First-principles data

1. LuNiO3 [P21/c]: r2SCAN+U (remark: not an altermagnet) current spin polarization along the optimal direction 0.00 %, maximum altermagnetic spin splitting 0.00 eV, mean altermagnetic band splitting 0.000 eV
2. Fe2Ga3 [P-3m1]: r²SCAN (remark: not an altermagnet) current spin polarization along the optimal direction 0.00 %, maximum altermagnetic spin splitting 0.00 eV, mean altermagnetic band splitting 0.000 eV